First-principles data

Within r2SCAN+rVV10, Li3GaGe2 in Cmcm is found to have an energy of formation of -0.27 eV/atom.

Cu3WAsSe3 in Cmc21 (no spin) was studied in r²SCAN, where its volume equals 21.9 Å³/atom.

LuOsSi3 in I4mm was studied in MACE-MPA-0 (machine-learned potential), where its shear modulus (Hill average) equals 30.66 GPa, its Young's modulus (Hill average) equals 85.25 GPa, its elastic constant C11 equals 156.9 GPa, its elastic constant C12 equals 95.19 GPa, its elastic constant C13 equals 115.2 GPa and its elastic constant C33 equals 236.5 GPa.

Within r²SCAN, Dy-124 (Ba2DyCu4O8) is found to have a mean Bader basin volume (Ba) of 22.1 Å³, a mean Bader basin volume (Dy) of 12.7 Å³, a mean Bader basin volume (Cu) of 11.1 Å³ and a mean Bader basin volume (O) of 12.5 Å³.

monoclinic K2Mo3O10 in C2/c was studied in an optimally tuned hybrid with spin-orbit coupling, where its theoretical band gap equals 5.75 eV.

beta-YbBO3 (at 600 K) was studied in r²SCAN, where its lattice thermal conductivity equals 3.0 W/(m K), its isotopically pure lattice thermal conductivity equals 3.1 W/(m K), its lattice thermal conductivity in 100 nm grains equals 2.3 W/(m K), its lattice thermal diffusivity equals 0.95 mm²/s, its isochoric heat capacity equals 3.11 MJ/(m³ K) and its heat capacity weighted anharmonic linewidth percent of frequency equals 4.2.

Within the RPA on the spins' coupling (on r2SCAN+U's orbitals), monoclinic Mg3V2O5 in P21/m is found to have a lead of parallel spins by the RPA of -339 meV per magnetic atom.

Hole-type charge carriers in monoclinic Ag2CdSnSeS3 in Cm was studied in r2SCAN + spin-orbit coupling (remark: The undoped crystal's own electrons and holes change the coefficient by 10 μV/K or more up to 10¹⁸ per cm³ at 600 K and up to 10¹⁹ at 900 K, and the second set's often at heavier doping and lower temperature too. Those values, of which some even have their sign reversed, hang on the gap, and on giving electrons and holes the same relaxation time. r2SCAN usually makes a gap too narrow. HSE06 gives these bands a gap of 1.14 eV), where its Seebeck coefficient at 600 K (doping 1e+18 per cm³) equals 505 μV/K, its Seebeck coefficient at 600 K (doping 1e+19 per cm³) equals 470 μV/K, its Seebeck coefficient at 600 K (doping 1e+20 per cm³) equals 285 μV/K and its Seebeck coefficient at 600 K (doping 1e+21 per cm³) equals 137 μV/K.

Hole-type charge carriers in monoclinic LiSrB3S6 in Cc was studied in r2SCAN + spin-orbit coupling, where its Seebeck coefficient at 300 K (doping 1e+18 per cm³) equals 657 μV/K, its Seebeck coefficient at 300 K (doping 1e+19 per cm³) equals 458 μV/K, its Seebeck coefficient at 300 K (doping 1e+20 per cm³) equals 263 μV/K and its Seebeck coefficient at 300 K (doping 1e+21 per cm³) equals 75 μV/K.

trigonal PdCrSe3 in P3 was studied in r2SCAN+rVV10 (remark: the magnetic order is undecided), where its net moment equals 0.60 μB/atom.

LuNiSi3 in Cmmm was studied in optB88-vdW, where its energy of formation equals -0.59 eV/atom.

Within r2SCAN+rVV10 shifted to the HSE06 gap, hexagonal WMo3Se2S6 in P-6m2 is found to have a theoretical onset above band gap of 0.84 eV, an onset of direct absorption at 10 per μm of 2.02 eV, a direct absorption at 589 nm of 11 per μm and an efficiency of an ideal solar cell 0.5 μm thick by direct absorption of 12.6 %.

Within r²SCAN, cubic Ti6ZnBi in Pm-3 (remark: metallic, and in good metals electrons carry most of the heat) is found to have a bulk over shear modulus of 2.00, a longitudinal sound speed of 5.08 km/s, a transverse sound speed of 2.78 km/s, a mean sound speed of 3.10 km/s, a Debye temperature of 355 K and a minimum lattice thermal conductivity of 0.88 W/(m K).

The (110) surface of SmBS3 in Pna21 was studied in r²SCAN, where its surface energy equals 0.55 J/m2.

non-crystalline Zr0.61Al0.39O0.829N0.651 was studied in r2SCAN with HSE06's shift (remark: a learned potential made the glass), where its theoretical Tauc gap equals 3.485 eV and its refractive index at 633 nm equals 2.336.

Within r²SCAN, Tm2H4S in R-3m is found to have a mean electron mass of 0.52 m_e.

monoclinic NaVO(AsO4) in P21/c was studied in r2SCAN+U, where its electron density of states mass equals 10 m_e, its effective density of conduction states at 300 K equals 8.2e+20 per cm³, its distance to the next conduction band of its spin equals 0.02 eV, its hole mass equals 9.2 m_e, its hole density of states mass equals 10 m_e and its effective density of valence states at 300 K equals 8.4e+20 per cm³.

Within r²SCAN, Ta2NbRh in P42/mmc is found to have a bulk modulus of 230 GPa.

cubic Mg3HfNi8Ga4 in Pm-3m was studied in r²SCAN, where its energy of formation equals -0.36 eV/atom.

Within r²SCAN, cubic MgZr6Zn23 in Fm-3m is found to have a unscreened plasma energy of free electrons of 2.45 eV, a lowest plasmon of 14.45 eV, a sunlight absorbed by an opaque piece of 44 %, a daylight through a 10 nm film of 25 % and a mean interband ε2 from 800 to 2500 nm of 40.

Within r²SCAN, tetragonal CrNiIr6 in P4/mmm is found to have a site moments (Cr) of -2.26 μB and a site moments (Ni) of 0.92 μB.

orthorhombic Cs2LiInBi2 in Ibam was studied in r2SCAN + spin-orbit coupling, where its valence spin splitting equals 0.00 meV, its valence spin splitting coefficient α equals 0.00 eV Å, its conduction spin splitting equals 0.00 meV and its conduction spin splitting coefficient α equals 0.00 eV Å.

Within r²SCAN, hexagonal Zr6GeSb2 in P-62m is found to have a states at Fermi level with spin-orbit coupling of 0.30 per eV per atom.

Within r²SCAN, cubic Hf6Fe16Si7 in Fm-3m is found to have a shear modulus of 69.4 GPa, a Young's modulus of 182 GPa, a Poisson ratio of 0.31, a density of 9.30 g/cm³, a hydrostatic bulk modulus of 160 GPa and a universal anisotropy index of 0.00.

Within r²SCAN, monoclinic BaB5O7N in P21 is found to have an energy above competing phases of 58 meV/atom and a cohesive energy of 6.62 eV/atom.

Tl3Tb2ErSe6 in C2/m was studied in r2SCAN+rVV10 (remark: 4f levels left out), where its theoretical band gap equals 1.42 eV.

ScBi in P63/mmc was studied in r2SCAN+rVV10, where its shear modulus equals 39.4 GPa, its Young's modulus equals 98.4 GPa, its Poisson ratio equals 0.25, its density equals 7.73 g/cm³, its hydrostatic bulk modulus equals 64.9 GPa and its universal anisotropy index equals 0.58.

Within PBEsol, tetragonal MgCdSe2 in I41/amd is found to have an energy of formation of -0.86 eV/atom.

orthorhombic Y3RhZn2 in Cmmm was studied in r²SCAN, where its plasma energy (a) equals 3.5 eV, its plasma energy (b) equals 3.5 eV and its plasma energy (c) equals 3.2 eV.

hexagonal Zr10In3Bi3 in P-62m was studied in r²SCAN, where its states at Fermi level with spin-orbit coupling equals 0.55 per eV per atom.

Holes in wurtzite InN in P63mc was studied in HSE06 + spin-orbit coupling, where its Seebeck coefficient at 300 K (doping 1e+18 per cm³) equals 609 μV/K, its Seebeck coefficient at 300 K (doping 1e+19 per cm³) equals 412 μV/K, its Seebeck coefficient at 300 K (doping 1e+20 per cm³) equals 222 μV/K and its Seebeck coefficient at 300 K (doping 1e+21 per cm³) equals 74 μV/K.

CsNaPuBr6 in P-31c was studied in r2SCAN+rVV10, where its energy above hull equals 53 meV/atom, its cohesive energy equals 3.35 eV/atom, its density equals 3.97 g/cm³ and its formation energy with spin-orbit coupling equals -1.750 eV/atom.